AM05 predicts that rhombohedral Ga$_5$P$_4$As (space group #160) has a conventional cell volume (hexagonal axes) of 618.9 Å³ and a number of formula units Z of 3.
PBE predicts that orthorhombic AlGaNAs (space group #25) has a unit cell volume (4 atoms) of 66.86 Å³.
r²SCAN+rVV10 gives monoclinic LiAl$_2$Br$_8$ (space group #12) a cell volume (Z = 2) of 654.1 Å³.
PBE+D3(BJ) predicts that Mg2GeSiO6 (space group R3) has a cell volume (hexagonal axes) of 285.0 Å³ and a number of formula units Z of 3.
PET-OMAD-S (machine-learned potential) gives tetragonal cesium superoxide a unit cell volume of 132.7 Å³, a number of atoms in the cell of 6 and a volume per atom of 22.12 Å³.
PET-OMat-S (machine-learned potential) predicts that monoclinic zirconium titanate (ZrTiO$_4$) (space group #11) has a conventional cell volume of 144.3 Å³, a number of atoms in the cell of 12 and a volume per atom of 12.03 Å³.
vdW-DF3-opt2 predicts that m-hafnium oxide has a cell volume V of 138.4 Å³ and a number of formula units Z of 4.
r2SCAN gives Hf36CuSi17C18 (space group P-6m2) a conventional cell volume of 1115 Å³ and a number of atoms in the cell of 72.
r²SCAN+D3(BJ) predicts that monoclinic HfZr$_2$TaSe$_8$ (space group #12) has a cell volume (24 atoms) of 585.0 Å³.
r²SCAN+D3(BJ)-ATM gives rhombohedral K$_2$Na$_2$HgAs$_2$ (space group #166) a cell volume (hexagonal axes, 21 atoms) of 684.8 Å³.
r²SCAN+D3(BJ)-ATM+SOC predicts that rhombohedral AuRhS$_2$ (space group #166) has a volume of the conventional unit cell (hexagonal axes) of 225.0 Å³ and a number of formula units Z of 3.
LAK gives cubic PdGa (space group #221) a unit cell volume of 30.94 Å³ and a number of atoms in the cell of 2.
r²SCAN+rVV10 predicts that triclinic C$_{18}$H$_{15}$NO$_3$ (space group #2) has a cell volume V (74 atoms) of 660.1 Å³ and a volume per atom of 8.920 Å³.
LAK gives KBaP (space group P63/mmc) a unit-cell volume (6 atoms) of 191.4 Å³ and a volume per atom of 31.90 Å³.
PBEsol predicts that monoclinic IrPtNi$_2$Si$_4$ (space group #6) has a volume of the conventional unit cell (Z = 1) of 106.2 Å³ and a volume per atom of 13.28 Å³.
r²SCAN+rVV10 predicts that monoclinic lithium tetrafluoroaluminate (LiAlF$_4$) (space group #15) has a cell volume V of 275.0 Å³ and a number of atoms in the cell of 24.
rVV10 predicts that rhombohedral In$_2$TeSe (space group #160) has a volume of the unit cell (hexagonal axes, 12 atoms) of 404.8 Å³.
PBEsol+D3(BJ) predicts that rhombohedral Mg$_2$SnSiO$_6$ (space group #146) has a unit-cell volume (hexagonal axes) of 294.3 Å³ and a number of formula units Z of 3.
vdW-DF-C09 predicts that CaGeN2 (space group I-42d) has a unit cell volume (Z = 4) of 209.2 Å³ and a volume per atom of 13.08 Å³.
PBEsol gives rhombohedral H$_4$SnNCl$_3$ (space group #146) a cell volume V (hexagonal axes) of 498.5 Å³ and a number of atoms in the cell of 27.
PBEsol gives W5TiN6 (space group P3m1) a conventional cell volume of 139.0 Å³, a number of formula units Z of 1 and a volume per atom of 11.58 Å³.
PBEsol gives RuCo2NiSi8 (space group Cm) a cell volume V (24 atoms) of 315.7 Å³ and a volume per atom of 13.15 Å³.
r2SCAN predicts that trigonal Hf$_3$ZrBi$_2$P$_2$ (space group #156) has a conventional cell volume of 171.5 Å³ and a number of formula units Z of 1.
r2SCAN predicts that orthorhombic Cs$_4$Pu$_3$O$_{12}$ (space group #71) has a unit cell volume of 813.2 Å³ and a number of atoms in the cell of 38.